Calculated properties

orthorhombic silver aluminate, calculated at 300 K by r2SCAN meta-GGA -> cubic forces at classical thermal displacements percent of harmonic 17, four phonon percent of heat carrying phonons scattering 28, tunnelling percent of conductivity 28
CuZnW<sub>2</sub>O<sub>8</sub> [P1, no. 1], calculated at 600 K by r2SCAN meta-GGA -> cubic forces at classical thermal displacements percent of harmonic 21, four phonon percent of heat carrying phonons scattering 16, tunnelling percent of conductivity 24
BaCuP<sub>2</sub>O<sub>7</sub> [P-1, no. 2], calculated at 300 K by r2SCAN meta-GGA -> cubic forces at classical thermal displacements percent of harmonic 14, four phonon percent of heat carrying phonons scattering 17, tunnelling percent of conductivity 13
Ba3Sr9Al4O16F4 [P422], at 600 K by r2SCAN meta-GGA -> cubic forces at classical thermal displacements percent of harmonic 21, four phonon percent of heat carrying phonons scattering 21, tunnelling percent of conductivity 44
V<sub>3</sub>B<sub>2</sub> [P4/mbm, no. 127], calculated at 300 K by r2SCAN meta-GGA -> cubic forces at classical thermal displacements percent of harmonic 10, four phonon percent of heat carrying phonons scattering 1, tunnelling percent of conductivity 0.00
BiMgCo<sub>3</sub>O<sub>8</sub> [R-3m, no. 166], calculated at 300 K by r2SCAN+U -> cubic forces at classical thermal displacements percent of harmonic 13, four phonon percent of heat carrying phonons scattering 3, tunnelling percent of conductivity 1
Cs<sub>4</sub>KLiGa<sub>2</sub>F<sub>12</sub> [R-3m, no. 166], calculated at 300 K by r2SCAN meta-GGA -> cubic forces at classical thermal displacements percent of harmonic 25, four phonon percent of heat carrying phonons scattering 18, tunnelling percent of conductivity 30
ZnMn<sub>2</sub>GaO<sub>6</sub> [P1, no. 1], calculated at 300 K by r2SCAN+U -> cubic forces at classical thermal displacements percent of harmonic 15, four phonon percent of heat carrying phonons scattering 6, tunnelling percent of conductivity 4
CoSb2O6 [P-31m], at 300 K by r2SCAN+U -> cubic forces at classical thermal displacements percent of harmonic 12, four phonon percent of heat carrying phonons scattering 5, tunnelling percent of conductivity 2
sodalite-type Li<sub>4</sub>Be<sub>3</sub>(AsO<sub>4</sub>)<sub>3</sub>Cl, calculated at 300 K by r2SCAN meta-GGA -> cubic forces at classical thermal displacements percent of harmonic 16, four phonon percent of heat carrying phonons scattering 6, tunnelling percent of conductivity 4
Ca<sub>2</sub>Mo<sub>3</sub>O<sub>8</sub> [P-1, no. 2], calculated at 300 K by r2SCAN+U -> cubic forces at classical thermal displacements percent of harmonic 17, four phonon percent of heat carrying phonons scattering 3, tunnelling percent of conductivity 4
Ba<sub>2</sub>BiAlO<sub>6</sub> [Fm-3m, no. 225], calculated at 300 K by r2SCAN meta-GGA -> cubic forces at classical thermal displacements percent of harmonic 16, four phonon percent of heat carrying phonons scattering 8, tunnelling percent of conductivity 9
MgSiS<sub>3</sub> [P2<sub>1</sub>/m, no. 11], calculated at 600 K by r2SCAN+rVV10 -> cubic forces at classical thermal displacements percent of harmonic 24, four phonon percent of heat carrying phonons scattering 17, tunnelling percent of conductivity 11